Computed values

praseodymium copper oxide PrCuO3 (#167); r2SCAN+U; volume of the conventional unit cell (hexagonal axes): 340.5 Å³; number of formula units Z: 6